Computed values

Ag3Sc3TiS8 (R-3m) by DFT-r2SCAN → field gradient Vzz (Ti) -0.25 ×10²¹ V/m², field gradient's asymmetry (Ti) 0.00, quadrupole coupling size (Ti) 1.51 MHz, highest NQR line (Ti) 0.324 MHz
BaLa2Te4 (Pnma) by r²SCAN+rVV10 → field gradient Vzz (Ba) 3.98 ×10²¹ V/m², field gradient's asymmetry (Ba) 0.70, quadrupole coupling size (Ba) 22.7 MHz, highest NQR line (Ba) 12.2 MHz